Simulation summary

We ran r2SCAN and r2SCAN+rVV10 on BOF (boron oxyfluoride) [Cm] and found that its highest LO frequency of the IR-active modes is 1562 cm^-1. We ran hybrid DFT (HSE06) on InAl7As8 [Pmm2] and found that its calculated band gap is 2.0 eV. We ran r2SCAN+rVV10 on Mn on the W site in hexagonal tungsten trioxide [P6/mmm] (sublattice concentration 1/6) (remark: doubtful) and found that its energy of substitution is 6.0 eV. We ran PET-OMat-S (machine-learned potential) on VTaNb [I4mm] and found that its V/N is 17 Å³/atom. When Ba<sub>2</sub>Cu<sub>2</sub>Sn [C2/c] is calculated with DFT (r2SCAN), the barium 5d density of states at the Fermi energy per eV per barium atom is 0.11, the copper 3d density of states at the Fermi energy per eV per copper atom is 0.016, the tin 5s density of states at the Fermi energy per eV per tin atom is 0.008 and the tin 5p density of states at the Fermi energy per eV per tin atom is 0.088. We ran r2SCAN+U on Sr<sub>2</sub>NiPtO<sub>6</sub> [C2/m] and found that its E<sub>form</sub> is -1.8 eV/atom. We ran OFR2 on Te on the Br site (site 1 of 2) in Tl<sub>2</sub>ReBr<sub>6</sub> [C2/m] (sublattice concentration 1/24) (remark: not the ground state) and found that its M<sub>tot</sub> per cell is 11 Bohr magnetons and its maximum local spin moment is 2.325 Bohr magnetons. When La<sub>2</sub>CoPtN [P4/mmm] is calculated with DFT (r2SCAN), the maximum sphere-projected spin moment is 1.46 Bohr magnetons. We ran hybrid DFT (HSE06) on W on In's site next to a vacancy of Ga in InGaZnO4 [P2/m] (an ordered alloy) (remark: W_In–v_Ga can rearrange into a lower defect) and found that its (+/2+) double donor level above the valence band is 0.66 eV and its (+/2+) double donor level below the conduction band is 2.32 eV. When a substitutional Be dopant (6-fold site) in alpha-rhombohedral boron (sublattice concentration 1/48) is calculated with TASK, the M<sub>tot</sub> per cell is 0.993 Bohr magnetons and the maximum local spin moment is 0.325 Bohr magnetons. When Ir<sub>3</sub>In<sub>7</sub> [Im-3m] is calculated with DFT (r2SCAN), the iridium 5d density of states at the Fermi energy per eV per iridium atom is 0.45, the indium 5s density of states at the Fermi energy per eV per indium atom is 0.068 and the indium 5p density of states at the Fermi energy per eV per indium atom is 0.29. When ordered Hf<sub>2</sub>Ge<sub>0.5</sub>Si<sub>0.5</sub> [I422] is calculated with SG4, the V/N is 19 Å³/atom. When Na<sub>2</sub>Sc<sub>2</sub>MoO<sub>6</sub> [C2/m] is calculated with r2SCAN+U, the net magnetization is 0.17 T. When Ti<sub>6</sub>InBi [Amm2] is calculated with DFT (r2SCAN), the Drude plasma energy ħΩ_p is 1.74 eV, the RMS Fermi velocity is 1.76 ×10⁵ m/s, the interconnect figure of merit ρλ is 31.3 ×10⁻¹⁶ Ω m², the lowest Drude plasma frequency is 1.36 eV, the highest plasma frequency ω<sub>p</sub> in any direction is 2.20 eV and the resistivity–mean free path product along the best axis is 20.6 ×10⁻¹⁶ Ω m². When Cs<sub>3</sub>GdSb<sub>2</sub>O<sub>6</sub> [P-3m1] is calculated with DFT (r2SCAN) (remark: without LO-TO splitting), the highest optical phonon frequency at Γ is 749 cm^-1. When a film of NbP(001) (I4<sub>1</sub>md) on Nb(100) (Im-3m) is calculated with r2SCAN+rVV10, the minimum distance across the interface d<sub>min</sub> is 2.70 Å.